DFT results

compound	symmetry	theory	result
tetragonal PbNiBiF	P4/nmm	PET-OMAD-S (machine-learned potential)	unit cell volume 160.7 Å³; number of formula units Z 2
rhombohedral SnReS4	R3m	r2SCAN+D3(BJ)	unit cell volume (hexagonal axes, Z = 3) 363.1 Å³
trigonal MgCoZn8O10	P3m1	PBE+U	unit cell volume 247.4 Å³; number of formula units Z 1; volume per atom 12.37 Å³
rhombohedral Mg2Co3Si	R-3m	GGA-PBEsol	unit cell volume (hexagonal axes) 229.7 Å³; number of formula units Z 3
BaIrGe	P213	r2SCAN+D3(BJ)-ATM	unit cell volume (Z = 4) 305.3 Å³; volume per atom 25.44 Å³
BaCuSeF	P4/nmm	PBE+D3	unit cell volume 160.0 Å³; number of formula units Z 2
NbAu2	P6/mmm	HISS+SOC	unit cell volume 50.53 Å³; number of formula units Z 1
rhombohedral Rh4BiP3S4	R3	HSE06	unit cell volume (hexagonal axes, Z = 3) 576.9 Å³; volume per atom 16.03 Å³
c-indium oxide	-	GGA-PBEsol	unit cell volume 1053 Å³; number of atoms in the cell 80
AlBN2	P3m1	PET-OMAD-S (machine-learned potential)	unit cell volume (Z = 1) 32.87 Å³
CaB2SiO6	R-3	TM	unit cell volume (hexagonal axes) 283.9 Å³; number of formula units Z 3; volume per atom 9.465 Å³
Cd5HgSe5Te	P3m1	PET-OMat-S (machine-learned potential)	unit cell volume (12 atoms) 373.2 Å³; volume per atom 31.10 Å³
trigonal SiSn	P-3m1	PET-OMat-S (machine-learned potential)	unit cell volume (4 atoms) 110.2 Å³
tetragonal TiPt2Al5	I4/mmm	GGA-PBEsol	unit cell volume (Z = 2) 240.3 Å³; volume per atom 15.02 Å³
orthorhombic CoFe	Cmmm	GGA-PBE	unit cell volume 45.56 Å³; number of atoms in the cell 4
MgGa2Al2	I4/mmm	HSE06	unit cell volume (10 atoms) 189.8 Å³; volume per atom 18.98 Å³